First-principles data

At the r2SCAN level, orthorhombic InBiBa2Se5 (#36) shows a cell volume of 1119 Å³ and a number of formula units Z of 4.
According to HSE06, cubic GdNaRb2H6 (#225) has a cell volume of 759.6 Å³, a number of formula units Z of 4 and a volume per atom of 18.99 Å³.
At the PBEsol level, hexagonal CoB (#187) shows a unit-cell volume (2 atoms) of 16.25 Å³.
At the r2SCAN+rVV10 level, monoclinic VAl15Te8S16 (#7) shows a unit cell volume (Z = 2) of 2019 Å³.
According to GFN1-xTB (tight binding), orthorhombic ordered In0.25Al0.75As (#38) has a cell volume (16 atoms) of 353.1 Å³.
According to PET-OMat-S (machine-learned potential), inverse spinel Fe3O4 has a cell volume (56 atoms) of 629.2 Å³ and a volume per atom of 11.24 Å³.
At the MACE-MPA-0 (machine-learned potential) level, trigonal Nb2CN (#164) shows a volume of the conventional unit cell (12 atoms) of 133.5 Å³.
According to PET-OMat-S (machine-learned potential), monoclinic ZrHf2C3 (#10) has a unit cell volume of 152.5 Å³ and a number of formula units Z of 2.
At the MACE-MPA-0 (machine-learned potential) level, tetragonal perovskite RuSrO3 (#140) shows a unit cell volume of 251.0 Å³ and a number of atoms in the cell of 20.
At the PBE+U level, tetragonal VKCs2F7 (#127) shows a cell volume of 453.4 Å³, a number of formula units Z of 2 and a volume per atom of 20.61 Å³.
At the r2SCAN+D3(BJ) level, monoclinic ZrTe2Se (#11) shows a cell volume V (8 atoms) of 219.7 Å³ and a volume per atom of 27.47 Å³.
At the r2SCAN level, trigonal NiSi3As (#164) shows a conventional cell volume (Z = 2) of 179.4 Å³ and a volume per atom of 17.94 Å³.
According to r2SCAN, TaSbO4 (Pbcn) has a cell volume V of 338.2 Å³, a number of atoms in the cell of 24 and a volume per atom of 14.09 Å³.
At the r2SCAN+rVV10 level, Cs6AuH3Br2 (C2/m) shows a cell volume (24 atoms) of 924.7 Å³.
According to r2SCAN, monoclinic IrFeAs4 (#10) has a unit cell volume of 98.46 Å³, a number of atoms in the cell of 6 and a volume per atom of 16.41 Å³.
At the PBE level, hexagonal PtBaSb (#187) shows a unit cell volume of 90.83 Å³, a number of atoms in the cell of 3 and a volume per atom of 30.28 Å³.